crystal, symmetry, case, functional, remark, result
Y6Fe2In, "Immm, no. 71", (100) face, "the study of a molecule's splitting in DFT (r2SCAN, on a path from the gas that only a learned potential relaxed)", on (100), dissociative adsorption barrier of gas-phase H2 (r2SCAN) 0 eV
ZrSiSe, "P4/nmm, no. 129", (100) face, r²SCAN, "on (100), next to Si and Zr", "dissociative adsorption barrier of gas-phase H2 (r2SCAN) 0.03 eV; activation barrier E_a for H2(ads) dissociation calculated with the r2SCAN functional 0.25 eV; transition-state energy E_TS for dissociative adsorption of H2 (r²SCAN) 0.03 eV; adsorption energy ΔE_ads of H2 dissociated into neighboring fragments, calculated with r2SCAN -0.83 eV"